{"compound": "CsGeAsTe3", "space_group": "P21/m", "method": "r2SCAN+rVV10", "ΔE_hull [meV/atom]": 60, "E_coh [eV atom⁻¹]": 2.96, "density ρ [g/cm³]": 5.19, "SOC-corrected formation energy [eV atom⁻¹]": -0.385}